Calculated properties

compound	symmetry	functional	result
SrIn2P2	P63/mmc	PET-OMAD-S+D3(BJ) (machine-learned potential)	unit cell volume 247.4 Å³; number of formula units Z 2; volume per atom 24.74 Å³
Co6ZnGeC2	P4/mmm	r²SCAN	unit cell volume 101.0 Å³; number of atoms in the cell 10; volume per atom 10.10 Å³
Pb2ZnSSe2	Imm2, No. 44	AM05	unit cell volume (12 atoms) 322.7 Å³
SrAgO2	P4/mmm, No. 123	r²SCAN-L	unit cell volume (Z = 1) 59.92 Å³
TiTaN2	P-6m2, No. 187	PET-MAD-S 1.6 (machine-learned potential)	unit cell volume (Z = 1) 40.13 Å³
GaSiSb	P-3m1	PBEsol	unit cell volume (6 atoms) 153.0 Å³
KCuSe	I4/m, No. 87	r²SCAN	unit cell volume (Z = 8) 600.2 Å³; volume per atom 25.01 Å³
Ta5Sn4	I4/m, No. 87	r²SCAN	unit cell volume 372.6 Å³; number of atoms in the cell 18
BaAl3Si	I4mm, No. 107	r²SCAN	unit cell volume (10 atoms) 224.8 Å³
B2 NiMn	Pm-3m, No. 221	PBEsol	unit cell volume 23.64 Å³; number of atoms in the cell 2
Ca3Cu2O4Br2	I4/mmm, No. 139	r²SCAN+U+rVV10	unit cell volume (22 atoms) 346.1 Å³; volume per atom 15.73 Å³
SrCu2O2	I41/amd, No. 141	r²SCAN+U	unit cell volume 290.4 Å³; number of formula units Z 4; volume per atom 14.52 Å³